DFT results

compound & space group & functional & result \\
\hline
Zr$_2$MoW$_3$O$_{16}$ & P1, triclinic & r²SCAN & cell volume 285.7 Å³; number of atoms in the cell 22 \\
OsCo5Ga6 & Immm & r²SCAN & cell volume 287.2 Å³; number of formula units Z 2; volume per atom 11.97 Å³ \\